- Ba5In3Ga2Sn (P-6m2): r2SCAN meta-GGA reflectance (450 nm) 49 %, reflectance (550 nm) 52 %, reflectance (633 nm) 54 %, reflectance (650 nm) 55 %
- KTlCoCl4 (P21/m): r2SCAN+U+rVV10 shifted to the HSE06 gap refractive index at 589 nm (along b) 1.81, refractive index at 589 nm (at 40° from a) 1.84, refractive index at 589 nm (at 19° from c) 1.85
- film of CsCl-type HoHg (110) on cubic NaCl (100): r2SCAN+rVV10 with HSE06 band edges (remark: this method failed a lab check: a barrier's change between two metals on one substrate; 4f levels left out) electron barrier 1.26 eV, hole barrier 5.43 eV
- RbZrS2F (P21/m), T = 300 K: r2SCAN+rVV10 median free path (heat carriers) 7.3 nm, median speed (heat carriers) 2.1 km/s, median lifetime (heat carriers) 3.8 ps
- BaMg2(PO4)2 (R-3): r2SCAN meta-GGA electron mass (in the ab plane) 0.45 m_e, electron mass (along c) 0.45 m_e
- B2 TiCo, biaxial ε∥ = +2%, (110) plane: DFT (PBEsol) lowest optical phonon at the zone centre (negative if imaginary) 217.4 cm⁻¹
- double perovskite Ca3TeO6, neutral V_O, in the oxygen-rich limit, 4e position at fractional coordinates 0.17, 0.18, 0.45: r2SCAN meta-GGA unrelaxed formation energy 4.76 eV, change of net moment 0.0 μB
- BaAgZn (P63/mmc): r2SCAN meta-GGA plasma frequency 4.72 eV, rms Fermi velocity 6.21 ×10⁵ m/s, resistivity times mean free path 14.9 ×10⁻¹⁶ Ω m², lowest plasma frequency 3.92 eV, highest plasma frequency 5.07 eV, resistivity times mean free path along best axis 13.8 ×10⁻¹⁶ Ω m²